Calculated properties

AgVS2 (space group P63/mmc); r2SCAN; shear modulus: 35.3 GPa; elastic modulus (E): 91.3 GPa; Poisson's coefficient ν: 0.29; density: 5.30 g cm⁻³; hydrostatic bulk modulus: 65.0 GPa; elastic anisotropy index Aᵁ: 4.8
bismuth ruthenium oxide (BiRuO4) (space group Fdd2, no. 43); r2SCAN; shear modulus: 52 GPa; elastic modulus (E): 134 GPa
Ti3MoAl2 intermetallic (space group P-3m1, no. 164); r2SCAN; shear modulus: 75.6 GPa; elastic modulus (E): 193 GPa; Poisson's coefficient ν: 0.28; density: 5.10 g cm⁻³; hydrostatic bulk modulus: 146 GPa; elastic anisotropy index Aᵁ: 0.88
C15H16O2S (space group P-1, no. 2); r2SCAN+rVV10; shear modulus: 4.6 GPa; elastic modulus (E): 12.2 GPa; Poisson's coefficient ν: 0.33; density: 1.41 g cm⁻³; hydrostatic bulk modulus: 11.6 GPa; elastic anisotropy index Aᵁ: 5.3